DFT results

## YMo4N5 [P2/c]
DFT (r2SCAN) results
net magnetization: 0.00 μ_B/atom

## Pu2TcIn [P4/mmm]
DFT (r2SCAN) results
net magnetization: 0.00 μ_B/atom

## Ca2GdO3 [P-3m1]
DFT (r2SCAN) results
net magnetization: 0.00 μ_B/atom

## Rb3ZnMn2F9 [P-3m1]
r²SCAN+U results
net magnetization: 0.00 μ_B/atom